Calculated properties

compound  space group  theory  remark  result
CoCO3  R-3c  r2SCAN0  in its own antiferromagnetic order  magnetic moment per formula unit 0.00 μB
cesium sodium chromium arsenide CsNaCr$_2$As$_2$  P4/nmm, No. 129  r2SCAN  the magnetic order is undecided  magnetic moment per formula unit 8.00 μB
potassium cerium telluride KCeTe$_4$  P4/nbm, No. 125  r2SCAN+rVV10  -  magnetic moment per formula unit 1.00 μB
Ni$_7$SnGe$_{12}$O$_{32}$  Cm, No. 8  r2SCAN+U  the magnetic order is undecided  net moment 2.00 μB/formula unit
Si2B11O10S7  P-3  r2SCAN+rVV10  -  total magnetic moment 0.00 μB per formula unit
Fe-Al compound Fe$_2$Al  I4$_1$/amd, No. 141  PBEsol+SOC  -  total spin moment 4.19 μB/formula unit
LaFeO3  P4mm  r2SCAN0  -  total spin moment 0.00 μB per formula unit
Ca-Ni compound Ca$_3$Ni$_2$  I4/mmm, No. 139  r2SCAN  -  total spin moment per formula unit 0.00 μB
Sr-Rh-Cd compound SrRhCd  P2$_1$/c, No. 14  r2SCAN  -  net moment per formula unit 0.00 μB
Cr-Pt compound CrPt$_3$  P6$_3$/mmc, No. 194  TM  other calculations of this phase find no net moment  magnetic moment 2.55 μB/formula unit
Mn-Be compound MnBe$_2$  P6$_3$/mmc, No. 194  r2SCAN  -  net moment 0.00 μB/formula unit
copper indium tungsten oxide CuIn$_{11}$W$_{12}$O$_{48}$  P1, No. 1  HSE06  the magnetic order is undecided  total magnetic moment per formula unit 0.00 μB
olivine LiFePO$_4$  -  r2SCAN+rVV10  in its own antiferromagnetic order  net moment 0.00 μB/formula unit
B20 CrGe  P213  r2SCAN  other calculations of this phase find no net moment  magnetic moment 1.70 μB per formula unit
rubidium barium indium arsenide RbBaInAs$_2$  Cmc2$_1$, No. 36  HSE06  -  total magnetic moment per formula unit 0.00 μB
Na-Al-Sn compound NaAlSn$_2$  P2$_1$2$_1$2$_1$, No. 19  PBE  -  total magnetic moment per formula unit 0.00 μB